First-principles data

At the r²SCAN level, U2AlC2 (R-3m, no. 166) (remark: the magnetic order is undecided) shows a total magnetic moment per formula unit of 2.04 μB.

At the WC level, MnZrO3 (R-3, no. 148) shows a total magnetic moment per formula unit of 0.00 μB.

At the r2SCAN+rVV10 level, Na2AgHgCl6 (P2_1/c, no. 14) shows a total magnetic moment per formula unit of 0.00 μB.

According to r²SCAN, BeGeP2 (Pna21) has a total magnetic moment per formula unit of 0.00 μB.

At the PBEsol level, TcRu5B12 (P-62m, no. 189) shows a total magnetic moment per formula unit of 0.00 μB.

According to r²SCAN, Fe3Rh4Ga (P4/mmm, no. 123) has a total magnetic moment per formula unit of 13.18 μB.

According to N12, Li3NpS4 (Fmmm, no. 69) (remark: another spin order may be lower) has a total magnetic moment per formula unit of 2.0 μB.

According to PBEsol, Be2Al3As3Te2 (Imm2, no. 44) has a total magnetic moment per formula unit of 0.00 μB.

According to r²SCAN, TiAu2 (I4/mmm) (remark: other calculations of this phase find no net moment) has a total magnetic moment per formula unit of 0.56 μB.

At the r²SCAN level, MnCo2Tl3 (P4/mmm, no. 123) (remark: another spin order may be lower) shows a total magnetic moment per formula unit of 6.77 μB.

According to r²SCAN, YIrSn (Pnma, no. 62) has a total magnetic moment per formula unit of 0.00 μB.

At the r²SCAN level, CaVC (P-1, no. 2) shows a total magnetic moment per formula unit of 0.00 μB.

At the PBEsol level, Y2CoSi2 (C2/m, no. 12) shows a total magnetic moment per formula unit of 0.00 μB.

At the r²SCAN level, BiNi2ScO6 (R3, no. 146) shows a total magnetic moment per formula unit of 0.00 μB.

At the r2SCAN+rVV10 level, PdSiSe (Pca2_1, no. 29) shows a total magnetic moment per formula unit of 0.00 μB.

At the r²SCAN level, BaRuPoO6 (P312, no. 149) shows a total magnetic moment per formula unit of 0.00 μB.

According to r2SCAN+rVV10, Li2Cu2PaTe4 (C2/m, no. 12) has a total magnetic moment per formula unit of 0.00 μB.

At the HSE06 level, MnCuGa (P6_3/mmc, no. 194) (remark: other calculations of this phase find no net moment) shows a total magnetic moment per formula unit of 4.08 μB.

According to r²SCAN, RuCo2NiGe2 (P3m1, no. 156) (remark: another spin order may be lower) has a total magnetic moment per formula unit of 3.07 μB.

According to r2SCAN-L, MgRuAl (Pmmm, no. 47) has a total magnetic moment per formula unit of 0.27 μB.

At the r2SCAN+U level, CuVO3 (Cmcm, no. 63) shows a total magnetic moment per formula unit of 0.00 μB.

At the r²SCAN level, Y2Pt6Ge (C2/m, no. 12) shows a total magnetic moment per formula unit of 0.00 μB.

At the r2SCAN+rVV10 level, PtSc3TeI2 (R3m) shows a total magnetic moment per formula unit of 0.00 μB.

At the LDA level, CrPTe3 (C2/m) (remark: other calculations of this phase find no net moment) shows a total magnetic moment per formula unit of 2.72 μB.

At the r2SCAN+rVV10 level, Ca2SBr2 (P-3m1, no. 164) shows a total magnetic moment per formula unit of 0.00 μB.

At the r2SCAN+rVV10 level, PbInNpCl6 (P-31c) shows a total magnetic moment per formula unit of 4.00 μB.

According to r2SCAN+U, Ca3CoFe12Ti16O48 (P1, no. 1) has a total magnetic moment per formula unit of 45.00 μB.

According to r²SCAN, Sr2Fe2OS2F2 (I4/mmm, no. 139) has a total magnetic moment per formula unit of 0.00 μB.

At the OFR2 level, MgSrCaFeO6 (F-43m, no. 216) (remark: another spin order may be lower) shows a total magnetic moment per formula unit of 4.0 μB.

At the r2SCAN+rVV10 level, CaAgBi (P6_3mc, no. 186) shows a total magnetic moment per formula unit of 0.00 μB.

According to r²SCAN, La2Fe11Ir6 (R-3m, no. 166) has a total magnetic moment per formula unit of 34.84 μB.

According to r2SCAN+rVV10, RbHf2Se6 (Immm, no. 71) has a total magnetic moment per formula unit of 0.00 μB.